Computed values

| formula | space group | system | theory | calculated VBM–CBM gap [eV] |
|---|---|---|---|---|
| TiGeO$_{4}$ | I$\bar{4}$m2 | -3% equibiaxial strain in (001) | HSE06 | 4.35 |